Calculated properties

Compound & Symmetry & Method & Result \\
\hline
zirconium nitride (Zr4N) & Pm-3m, #221 & DFT-r2SCAN & cell volume V 94.79 Å³; number of atoms in the cell 5; volume per atom 18.96 Å³ \\
Cu2TaAl & Fm-3m & DFT-r2SCAN & cell volume V (16 atoms) 221.8 Å³ \\
Y2FeCo2 & Cmce & DFT-r2SCAN & cell volume V (20 atoms) 362.0 Å³ \\
rock-salt germanium(II) selenide & - & r²SCAN+rVV10 & cell volume V 174.9 Å³; number of formula units Z 4 \\